With r²SCAN, we obtain for rhombohedral Sc<sub>4</sub>Pd<sub>3</sub>Ge (scandium palladium germanide) (space group R-3m) an interband part of Im ε(ω) at a photon energy of 0.5 eV of 35, an interband part of Im ε(ω) at a photon energy of 0.75 eV of 34, an interband part of Im ε(ω) at a photon energy of 1 eV of 20, an interband part of Im ε(ω) at a photon energy of 1.25 eV of 15, an interband part of Im ε(ω) at a photon energy of 1.5 eV of 11 and an interband part of Im ε(ω) at a photon energy of 2 eV of 8.1. Calculations on tetragonal intermetallic Pt<sub>5</sub>InGa (space group P4/mmm) with r²SCAN yield an interband part of Im ε(ω) at a photon energy of 3 eV of 12 and an interband part of Im ε(ω) at a photon energy of 5 eV of 6.7. With r²SCAN, we obtain for FeRh3Ga2 (space group P-3m1) an interband part of Im ε(ω) at a photon energy of 0.5 eV of 24, an interband part of Im ε(ω) at a photon energy of 0.75 eV of 27, an interband part of Im ε(ω) at a photon energy of 1 eV of 23, an interband part of Im ε(ω) at a photon energy of 1.25 eV of 18, an interband part of Im ε(ω) at a photon energy of 1.5 eV of 17 and an interband part of Im ε(ω) at a photon energy of 2 eV of 21. With r²SCAN, we obtain for tetragonal intermetallic La<sub>9</sub>Ru<sub>4</sub>In<sub>5</sub> (space group I4/mmm) an interband part of Im ε(ω) at a photon energy of 0.5 eV of 40, an interband part of Im ε(ω) at a photon energy of 0.75 eV of 38, an interband part of Im ε(ω) at a photon energy of 1 eV of 29, an interband part of Im ε(ω) at a photon energy of 1.25 eV of 24, an interband part of Im ε(ω) at a photon energy of 1.5 eV of 20 and an interband part of Im ε(ω) at a photon energy of 2 eV of 20. With r²SCAN, we obtain for TiPdCuAl (space group F-43m) an interband part of Im ε(ω) at a photon energy of 0.5 eV of 4.7, an interband part of Im ε(ω) at a photon energy of 0.75 eV of 38, an interband part of Im ε(ω) at a photon energy of 1 eV of 47, an interband part of Im ε(ω) at a photon energy of 1.25 eV of 34, an interband part of Im ε(ω) at a photon energy of 1.5 eV of 21 and an interband part of Im ε(ω) at a photon energy of 2 eV of 15. With r²SCAN, we obtain for ScHfZn (space group I4mm) an interband part of Im ε(ω) at a photon energy of 0.5 eV of 51, an interband part of Im ε(ω) at a photon energy of 0.75 eV of 45, an interband part of Im ε(ω) at a photon energy of 1 eV of 37, an interband part of Im ε(ω) at a photon energy of 1.25 eV of 30, an interband part of Im ε(ω) at a photon energy of 1.5 eV of 20 and an interband part of Im ε(ω) at a photon energy of 2 eV of 17. Calculations on rhombohedral intermetallic MgPd<sub>2</sub>Zn<sub>2</sub>Ga<sub>2</sub> (space group R-3m) with r²SCAN yield an interband part of Im ε(ω) at a photon energy of 3 eV of 13 and an interband part of Im ε(ω) at a photon energy of 5 eV of 5.2. With r²SCAN, we obtain for orthorhombic Ca<sub>2</sub>Pt<sub>2</sub>Si<sub>3</sub> (calcium platinum silicide) (space group Cmcm) an interband part of Im ε(ω) at a photon energy of 0.5 eV of 26, an interband part of Im ε(ω) at a photon energy of 0.75 eV of 16, an interband part of Im ε(ω) at a photon energy of 1 eV of 17, an interband part of Im ε(ω) at a photon energy of 1.25 eV of 20, an interband part of Im ε(ω) at a photon energy of 1.5 eV of 15 and an interband part of Im ε(ω) at a photon energy of 2 eV of 13. Calculations on orthorhombic intermetallic La<sub>5</sub>MgCo<sub>2</sub> (space group Immm) with r²SCAN yield an interband part of Im ε(ω) at a photon energy of 3 eV of 12 and an interband part of Im ε(ω) at a photon energy of 5 eV of 4.8. With r²SCAN, we obtain for tetragonal intermetallic Sc<sub>5</sub>RhAl<sub>4</sub> (space group P4/mmm) an interband part of Im ε(ω) at a photon energy of 3 eV of 13 and an interband part of Im ε(ω) at a photon energy of 5 eV of 7.1. Calculations on orthorhombic intermetallic MgZn<sub>2</sub>Ga (space group Cmcm) with r²SCAN yield an interband part of Im ε(ω) at a photon energy of 3 eV of 17 and an interband part of Im ε(ω) at a photon energy of 5 eV of 2.5. With r²SCAN, we obtain for orthorhombic intermetallic Sc<sub>5</sub>TiPt<sub>6</sub> (space group Immm) an interband part of Im ε(ω) at a photon energy of 3 eV of 4.6 and an interband part of Im ε(ω) at a photon energy of 5 eV of 17. Calculations on monoclinic ZnSbN (space group Cm) with r2SCAN+rVV10 yield an interband part of Im ε(ω) at a photon energy of 0.5 eV of 1.3, an interband part of Im ε(ω) at a photon energy of 0.75 eV of 8.6, an interband part of Im ε(ω) at a photon energy of 1 eV of 9.7, an interband part of Im ε(ω) at a photon energy of 1.25 eV of 4.4, an interband part of Im ε(ω) at a photon energy of 1.5 eV of 4.5 and an interband part of Im ε(ω) at a photon energy of 2 eV of 2.2. Calculations on Ca2MgNi2 (space group C2/c) with r²SCAN yield an interband part of Im ε(ω) at a photon energy of 3 eV of 9.5 and an interband part of Im ε(ω) at a photon energy of 5 eV of 2.0. With r²SCAN, we obtain for Ca3Au9Sb2 (space group Immm) an interband part of Im ε(ω) at a photon energy of 3 eV of 7.7 and an interband part of Im ε(ω) at a photon energy of 5 eV of 5.7. Calculations on orthorhombic intermetallic BaPt<sub>2</sub>Al<sub>5</sub> (space group Immm) with r²SCAN yield an interband part of Im ε(ω) at a photon energy of 0.5 eV of 29, an interband part of Im ε(ω) at a photon energy of 0.75 eV of 30, an interband part of Im ε(ω) at a photon energy of 1 eV of 32, an interband part of Im ε(ω) at a photon energy of 1.25 eV of 30, an interband part of Im ε(ω) at a photon energy of 1.5 eV of 23 and an interband part of Im ε(ω) at a photon energy of 2 eV of 15. With r²SCAN, we obtain for tetragonal Li<sub>2</sub>PdH<sub>2</sub> (lithium palladium hydride) (space group I4/mmm) an interband part of Im ε(ω) at a photon energy of 3 eV of 1.6 and an interband part of Im ε(ω) at a photon energy of 5 eV of 4.5. Calculations on orthorhombic intermetallic Ca<sub>2</sub>Au<sub>2</sub>Sn (space group Immm) with r²SCAN yield an interband part of Im ε(ω) at a photon energy of 3 eV of 5.5 and an interband part of Im ε(ω) at a photon energy of 5 eV of 6.1. With r²SCAN, we obtain for orthorhombic Ca<sub>4</sub>Ga<sub>3</sub>Si (calcium gallium silicide) (space group Pmm2) an interband part of Im ε(ω) at a photon energy of 3 eV of 10 and an interband part of Im ε(ω) at a photon energy of 5 eV of 6.4. With r²SCAN, we obtain for orthorhombic intermetallic TaW<sub>3</sub> (space group Immm) an interband part of Im ε(ω) at a photon energy of 3 eV of 19 and an interband part of Im ε(ω) at a photon energy of 5 eV of 19. With r²SCAN, we obtain for orthorhombic TmNiC<sub>2</sub> (thulium nickel carbide) (space group Amm2) an interband part of Im ε(ω) at a photon energy of 3 eV of 8.0 and an interband part of Im ε(ω) at a photon energy of 5 eV of 5.6. Calculations on tetragonal BiUTe (bismuth uranium telluride) (space group P4/nmm) with r2SCAN+rVV10 yield an interband part of Im ε(ω) at a photon energy of 3 eV of 11 and an interband part of Im ε(ω) at a photon energy of 5 eV of 11. Calculations on heazlewoodite-type nickel subselenide with r²SCAN yield an interband part of Im ε(ω) at a photon energy of 0.5 eV of 40, an interband part of Im ε(ω) at a photon energy of 0.75 eV of 66, an interband part of Im ε(ω) at a photon energy of 1 eV of 49, an interband part of Im ε(ω) at a photon energy of 1.25 eV of 32, an interband part of Im ε(ω) at a photon energy of 1.5 eV of 26 and an interband part of Im ε(ω) at a photon energy of 2 eV of 15. With r²SCAN, we obtain for triclinic intermetallic Ni<sub>2</sub>Cu<sub>3</sub>Zn<sub>2</sub> (space group P-1) an interband part of Im ε(ω) at a photon energy of 0.5 eV of 50, an interband part of Im ε(ω) at a photon energy of 0.75 eV of 24, an interband part of Im ε(ω) at a photon energy of 1 eV of 20, an interband part of Im ε(ω) at a photon energy of 1.25 eV of 19, an interband part of Im ε(ω) at a photon energy of 1.5 eV of 18 and an interband part of Im ε(ω) at a photon energy of 2 eV of 15. Calculations on tetragonal Ag<sub>2</sub>CuAlTe<sub>4</sub> (silver copper aluminum telluride) (space group I-4) with r2SCAN+rVV10 yield an interband part of Im ε(ω) at a photon energy of 3 eV of 1.1 and an interband part of Im ε(ω) at a photon energy of 5 eV of 10. With r²SCAN, we obtain for LaHfPt (space group P4/nmm) an interband part of Im ε(ω) at a photon energy of 0.5 eV of 23, an interband part of Im ε(ω) at a photon energy of 0.75 eV of 18, an interband part of Im ε(ω) at a photon energy of 1 eV of 14, an interband part of Im ε(ω) at a photon energy of 1.25 eV of 16, an interband part of Im ε(ω) at a photon energy of 1.5 eV of 20 and an interband part of Im ε(ω) at a photon energy of 2 eV of 19. Calculations on orthorhombic intermetallic ZrIrIn (space group Pnma) with r²SCAN yield an interband part of Im ε(ω) at a photon energy of 0.5 eV of 56, an interband part of Im ε(ω) at a photon energy of 0.75 eV of 46, an interband part of Im ε(ω) at a photon energy of 1 eV of 41, an interband part of Im ε(ω) at a photon energy of 1.25 eV of 29, an interband part of Im ε(ω) at a photon energy of 1.5 eV of 23 and an interband part of Im ε(ω) at a photon energy of 2 eV of 19. Calculations on monoclinic HfTaSe<sub>4</sub> (hafnium tantalum selenide) (space group P2/m) with r2SCAN+rVV10 yield an interband part of Im ε(ω) at a photon energy of 0.5 eV of 1.7, an interband part of Im ε(ω) at a photon energy of 0.75 eV of 1.7, an interband part of Im ε(ω) at a photon energy of 1 eV of 3.5, an interband part of Im ε(ω) at a photon energy of 1.25 eV of 5.6, an interband part of Im ε(ω) at a photon energy of 1.5 eV of 7.8 and an interband part of Im ε(ω) at a photon energy of 2 eV of 9.8. Calculations on orthorhombic intermetallic Sc<sub>2</sub>Pd<sub>3</sub>Cu<sub>3</sub> (space group Pmmm) with r²SCAN yield an interband part of Im ε(ω) at a photon energy of 3 eV of 16 and an interband part of Im ε(ω) at a photon energy of 5 eV of 6.9. With r²SCAN, we obtain for tetragonal intermetallic ScRh<sub>2</sub>Zn (space group P4/mmm) an interband part of Im ε(ω) at a photon energy of 0.5 eV of 20, an interband part of Im ε(ω) at a photon energy of 0.75 eV of 50, an interband part of Im ε(ω) at a photon energy of 1 eV of 24, an interband part of Im ε(ω) at a photon energy of 1.25 eV of 18, an interband part of Im ε(ω) at a photon energy of 1.5 eV of 19 and an interband part of Im ε(ω) at a photon energy of 2 eV of 17. Calculations on hexagonal intermetallic SrPt<sub>3</sub>Sn<sub>2</sub> (space group P6/mmm) with r²SCAN yield an interband part of Im ε(ω) at a photon energy of 3 eV of 6.8 and an interband part of Im ε(ω) at a photon energy of 5 eV of 6.9. With r²SCAN, we obtain for tetragonal intermetallic La<sub>2</sub>Rh<sub>3</sub>PtSn<sub>4</sub> (space group P-4m2) an interband part of Im ε(ω) at a photon energy of 3 eV of 8.2 and an interband part of Im ε(ω) at a photon energy of 5 eV of 7.5.